Y₅Pd₂Te₂ [Cmce, orthorhombic]
functional: r²SCAN+rVV10
ω_p: 1.97 eV
Fermi-surface rms average of v_F: 2.12 ×10⁵ m/s
ρ_0 × λ: 30.2 ×10⁻¹⁶ Ω m²
ω_p,min: 1.49 eV
largest intraband plasma frequency: 2.26 eV
figure of merit ρλ along the optimal transport axis: 24.3 ×10⁻¹⁶ Ω m²

PdV₄Se₈ [F4̄3m, cubic]
functional: r²SCAN + spin-orbit coupling
orbital magnetic moment of palladium with spins along the a axis: 0.026 μ_B
orbital magnetic moment of vanadium with spins along the a axis: -0.017 μ_B

CrRh4ZnGa2 [P4/mmm]
functional: r2SCAN
Cr 3d contribution to N(E_F) in states per eV per Cr atom: 1.46
Rh 4d contribution to N(E_F) in states per eV per Rh atom: 0.78
Zn 3d contribution to N(E_F) in states per eV per Zn atom: 0.009
Ga 4s contribution to N(E_F) in states per eV per Ga atom: 0.020
Ga 4p contribution to N(E_F) in states per eV per Ga atom: 0.11

Y₂CuZn [Fm3̄m, cubic]
functional: r2SCAN
Y 4d contribution to N(E_F) in states per eV per Y atom: 0.89
Cu 3d contribution to N(E_F) in states per eV per Cu atom: 0.13
Zn 3d contribution to N(E_F) in states per eV per Zn atom: 0.010